Simulation summary

Fd-3m MgAl2O4(110) on Pm-3m FeCo(110) / r2SCAN+rVV10 (remark: this method missed its lab check) / bulk static dielectric constant of the film material along the film normal 7.88 / bulk ε∞,zz of the film material (z along the film normal) 2.94